Calculated properties

compound; symmetry; functional; result
ZnIn2SiN4; P21; DFT (r2SCAN); unit cell volume (32 atoms) 408.3 Å³
MgGa2PbN4; I-42m; DFT-PBEsol; "volume of the conventional unit cell 209.7 Å³; number of atoms in the cell 16"
SiC; P3m1; PET-OMAD-S (machine-learned potential); "volume of the unit cell 64.28 Å³; number of formula units Z 3"
RbKP6; P4/nbm; DFT (r2SCAN); "unit cell volume 519.1 Å³; number of formula units Z 2"
MgCd2O3; P-3m1; PET-OMAD-S (machine-learned potential); volume of the unit cell (Z = 1) 70.58 Å³
In; Fm-3m; DFT-PBEsol; unit-cell volume (4 atoms) 102.0 Å³
TaRuFeAl; F-43m; DFT (r2SCAN); "conventional cell volume 218.5 Å³; number of atoms in the cell 16"
Ba2FePbO6; P4/mmm; MACE-MPA-0 (machine-learned potential); "conventional cell volume 147.7 Å³; number of formula units Z 1"
KAg2TaS4; I-42m; DFT-PBE; unit cell volume (16 atoms) 418.7 Å³
Na2Sr6Ir; Fm-3m; DFT (r2SCAN); "volume of the conventional unit cell 1704 Å³; number of atoms in the cell 36"
Ag2AuAsSe4; I-4; HSEsol; "unit cell volume 401.1 Å³; number of atoms in the cell 16"
ScAlN2; P3m1; DFT-PBE; "unit cell volume 50.33 Å³; number of formula units Z 1; volume per atom 12.58 Å³"
CaPtNiGa2; I-4m2; DFT-PBEsol; "volume of the conventional unit cell 171.4 Å³; number of formula units Z 2"
ScTaO4; P21; DFT-PBEsol; unit cell volume (12 atoms) 129.7 Å³
SnBrCl; P4/nmm; DFT-PBE; unit-cell volume (Z = 2) 182.4 Å³
CaS3; P-421m; PET-OMAD-S (machine-learned potential); volume of the unit cell (Z = 2) 154.6 Å³